Computed values

Calculations on C incorporated on the N sublattice (C_N) in Th3AsN3 in R-3 with r²SCAN+rVV10, against HSE06's band edges yield a classical capture barrier of 0.14 eV and an acceptor-related emission peak energy of 0.35 eV.